First-principles data

Formula  Symmetry  System  Functional  Remark  net spin moment [μB per atom]
Ce₃AmV₄O₁₆  P4̄m2  -  r2SCAN+U  -  0.38
Ag6Cd3Sb4Se9S3  R3  -  DFT-r2SCAN  -  0.00
1T-nickel ditelluride  P3̄m1  -  r2SCAN+D3  -  0.00
Ba₇Cr(BO₃)₆  P1̄  -  r2SCAN+U  -  0.06
Ta₂FeRu₅B₂  P4/mbm  -  DFT-r2SCAN  -  0.00
V₂Al  Fmmm  -  DFT-r2SCAN  the magnetic order is undecided  0.00
Be₃SnTe₄  Pm  -  r2SCAN+rVV10  -  0.00
Rb2Cu2NpTe4  C2/m  -  r2SCAN+rVV10  -  0.00
Lu₂MoO₆  P321  -  r2SCANh  -  0.00
SrNi3O6  C2/m  -  r2SCAN+U  -  0.00
chalcopyrite silver indium disulfide  -  -  r2SCAN+rVV10  -  0.00
CePt₂In  P6₃/mmc  -  DFT-r2SCAN  -  0.23
Y₈IrZn₂  C2/m  -  DFT-r2SCAN  -  0.03
UGa  Cmmm  starting from the Cmcm structure  DFT-r2SCAN  doubtful  0.96
Sc6Ge  C2/m  -  DFT-r2SCAN  -  0.12
CuMnTeO6  P42nm  -  r2SCAN+U  -  0.22